First-principles data

Within DFT (r2SCAN), AuPuF6 (space group P-1) is found to have a hull distance of 56 meV atom⁻¹, an atomisation energy per atom of 4.26 eV atom⁻¹, a ρ of 8.63 g cm⁻³ and a formation energy per atom including spin-orbit coupling of -2.785 eV atom⁻¹. Gd2ZrO5 (space group Cmcm) was studied in r2SCAN and HSE06, where its max. polar LO freq. equals 758 cm^-1. Bi2MoO6 (110) [Pca2_1]/Si (100) [Fd-3m], lattice match 2 was studied in r2SCAN+rVV10, where its work of separation (WoS) equals 1.31 J/m², its d_min (film–substrate) equals 1.65 Å and its dipole potential step across the interface equals -0.670 eV. AgMnF4 (space group P2_1/c, No. 14) was studied in r2SCAN+U, where its modulus of elasticity in shear equals 22.0 GPa, its elastic modulus (E) equals 58.8 GPa, its Poisson ratio equals 0.34, its ρ equals 5.08 g cm⁻³, its B equals 56.7 GPa and its universal anisotropic index equals 1.7. Within PBEsol+SOC, Ir8CoRu (space group P4/m, No. 83) is found to have a density of electronic states g(E) within roughly 0.4 eV on either side of the Fermi level of 1.056 states/eV per atom. beta-YbAlB4 was studied in DFT (r2SCAN), where its worst-axis resistivity scaling figure of merit ρ_0 × λ equals 35.3 ×10⁻¹⁶ Ω m². Within r2SCAN with HSE06 band edges, a La atom occupying a Ba lattice site in double perovskite Ba2DySbO6 (remark: further charges may be stable) is found to have a number of unpaired electrons in the +1 charge state of 0.00 and a number of unpaired electrons in the 0 charge state of 1. Within r2SCAN+U shifted to the HSE06 gap, CoInGaO4 (space group Imma, No. 74) is found to have a long-wavelength limit of the optical refractive index n_∞ of 1.98, a high-frequency relative permittivity of 3.92, a real refractive index (589 nm) of 2.03, a zero-frequency electronic birefringence Δn(0) of 0.026, a birefringence at 589 nm of 0.028 and a direct-transition absorption onset at α = 1 × 10⁴ cm⁻¹ of 3.66 eV.